Calculated properties

| compound | symmetry | theory | remark | magnetic moment [μB/formula unit] |
|---|---|---|---|---|
| Sc3Mg3In2 | P4/mmm | r2SCAN | the magnetic order is undecided | 0.77 |
| YFeAl2 | Cmcm | HSE06 | - | 2.33 |
| PrGaTe2 | Pmc2_1 | r2SCAN+rVV10 | 4f moments left out | 0.00 |
| Ca2ZnN | Cmcm | r2SCAN | - | 0.00 |
| chalcopyrite beryllium silicon nitride | - | HSE06+D3 | - | 0.00 |
| BSeCl | Pnma | r2SCAN+rVV10 | - | 0.00 |
| CoPtNi | Imm2 | LDA | - | 2.72 |
| Cu15O8 | R-3m | r2SCAN | - | 0.00 |
| BaZnAl2Si | I4mm | r2SCAN | - | 0.00 |
| Zn3CoMn3O7 | P6_3 | r2SCAN | - | 0.00 |
| CeCr2Si2C | P4/mmm | r2SCAN | - | 3.7 |
| K2BaNpO5 | Immm | r2SCAN | - | 0.00 |
| TiWMo2O8 | Cmc2_1 | HSE06 | - | 0.00 |
| ScTiCu2 | P4/mmm | PBEsol | other calculations of this phase find no net moment | 0.60 |
| ScNbFe3Ni | R3m | revTPSS | - | 0.00 |
| Ba4Bi2O9 | P-3m1 | r2SCAN | - | 0.00 |